First-principles data

Task: estimate the r2SCAN result for CuPd3Cr in No. 15.
Answer: unit cell volume 283.4 Å³ and number of formula units Z 4

Q: What does HSEsol give for PdNa2S2 in No. 71?
A: The unit cell volume (Z = 2) is 193.3 Å³ and the volume per atom is 19.33 Å³.

Q: What does GFN1-xTB (tight binding) give for rocksalt lead(II) selenide?
A: The unit cell volume (8 atoms) is 207.8 Å³.

Q: What does r2SCAN+rVV10 give for CaSnC2O6 in No. 14?
A: The unit cell volume (Z = 4) is 527.6 Å³ and the volume per atom is 13.19 Å³.